Computed values

crystal, space group, theory, calculated E_g of the non-polar reference phase [eV]
Ca₂Mn₂Si₄O₁₁(OH)₄·2H₂O, "C2, monoclinic", r²SCAN+U, 1.54